Calculations on a neutral Sn interstitial in Sn2Ge6SeTe7 [P1] (32-atom cell, from the pure elements) with optPBE-vdW (remark: doubtful: it includes the strain energy of another functional's geometry) yield a formation energy of 2.89 eV.
With r2SCAN, we obtain for PtPb2F8 [C2/m, #12] an energy above hull of 8 meV/atom, a cohesive energy of 3.81 eV/atom, a density of 7.08 g/cm³ and a formation energy with spin-orbit coupling of -2.086 eV/atom.
With r2SCAN, we obtain for Ga4LaBa [Immm, #71] a reflectance (450 nm) of 46 %, a reflectance (550 nm) of 42 %, a reflectance (633 nm) of 40 % and a reflectance (650 nm) of 41 %.
Calculations on rhombohedral boron nitride (at 3 GPa) with rev-vdW-DF2 yield a lowest optical phonon at the zone centre (negative if imaginary) of 724.3 cm⁻¹.
Calculations on the (100) face of MgKRbH4 [I4mm, #107] (10.1 Å film) with r2SCAN yield a surface energy of 0.37 J/m².
Calculations on CuRh2Ba [R3m, #160] with r2SCAN yield a formation energy of -0.15 eV per atom.
With r2SCAN, we obtain for MnAu8Ga2 [C2/m] a states at the Fermi level of 0.26 per eV per atom.
Calculations on Sr6AsN2I3 [C2/m, #12] with r²SCAN+rVV10 yield a hole mass (at 7° from a) of 4.5 m_e, a hole mass (along b) of 4.8 m_e and a hole mass (at 7° from the normal to the ab plane) of 27 m_e.
Calculations on zinc telluride (100) on top of OsAl2(001) with r²SCAN+rVV10 yield a work of separation of 1.36 J/m², a shortest distance across of 2.69 Å and an interface dipole of 0.973 eV.
Calculations on Ag3K2FrSb2 [R-3m, #166] with r²SCAN+rVV10 yield a mean Bader basin volume (Fr) of 43.1 Å³, a mean Bader basin volume (K) of 22.4 Å³, a mean Bader basin volume (Ag) of 27.9 Å³ and a mean Bader basin volume (Sb) of 43.1 Å³.
With r2SCAN, we obtain for Pb on Si(110) an interface energy of 0.84 J/m².
With r2SCAN, we obtain for La2Cu2O5 [C2/c] an electron effective mass of 7.80 electron masses.